compound & space group & theory & calculated band-gap energy [eV] \\
\hline
LiZn$_{2}$GaSe$_{4}$ & I-42m & HSE06 & 2.81 \\
NaTl$_{2}$IrF$_{6}$ & Fm-3m & HSE06 & 3.65 \\
pyrochlore Tl$_{2}$Ru$_{2}$O$_{7}$ & - & HSE06 & 1.10 \\
Ni$_{2}$AlP & P2$_{1}$/c & r2SCAN & 0.00 \\